Hf3MnFe8 (space group R3m) | DFT-r2SCAN | magnetic moment per atom: 1.59 Bohr magnetons per atom
Pt<sub>2</sub>BaS<sub>3</sub> (space group P4<sub>1</sub>2<sub>1</sub>2, No. 92) | DFT-r2SCAN | vibrational Helmholtz energy A<sub>vib</sub> at 50 K: 36 meV/atom | vibrational Helmholtz energy A<sub>vib</sub> at 100 K: 31 meV/atom | vibrational Helmholtz energy A<sub>vib</sub> at 200 K: 11 meV/atom | vibrational Helmholtz energy A<sub>vib</sub> at 298 K: -20 meV/atom | vibrational Helmholtz energy A<sub>vib</sub> at 600 K: -155 meV/atom | vibrational Helmholtz energy A<sub>vib</sub> at 1000 K: -393 meV/atom
CaY2Au3 (space group P4/mmm) | DFT-r2SCAN | DOS at the Fermi level: 0.59 per eV per atom
AgIrCl2F4 (space group C2/m) | DFT-r2SCAN | bare plasma frequency ω<sub>pl</sub>: 1.36 eV | root mean square (RMS) electron velocity on the Fermi surface: 1.80 ×10⁵ m/s | ρλ: 50.9 ×10⁻¹⁶ Ω m² | smallest intraband plasma frequency: 0.77 eV | largest intraband plasma frequency: 1.91 eV | figure of merit ρλ along the optimal transport axis: 28.8 ×10⁻¹⁶ Ω m²
Pt<sub>2</sub>Te<sub>2</sub>Se (space group R-3m, No. 166) | r²SCAN+rVV10 | CIE L*: 82 | CIE a*: 2 | colour coordinate b*: 6 | C*: 6
PdNiF<sub>6</sub> (space group Fm-3m, No. 225) | r²SCAN+U | nearest-neighbour Pd–F distance: 1.91 Å | nearest-neighbour Ni–F distance: 1.97 Å
GaZn<sub>2</sub>Pt<sub>5</sub> (space group Pbam, No. 55) | DFT-r2SCAN | ε<sub>2</sub> at 0.5 eV excluding the intraband (Drude) term: 63 | ε<sub>2</sub> at 0.75 eV excluding the intraband (Drude) term: 44 | ε<sub>2</sub> at 1 eV excluding the intraband (Drude) term: 39 | ε<sub>2</sub> at 1.25 eV excluding the intraband (Drude) term: 38 | ε<sub>2</sub> at 1.5 eV excluding the intraband (Drude) term: 49 | ε<sub>2</sub> at 2 eV excluding the intraband (Drude) term: 27
HfNbTe4 (space group C2/m) | r²SCAN+rVV10 | magnetic moment per atom: 0.09 Bohr magnetons per atom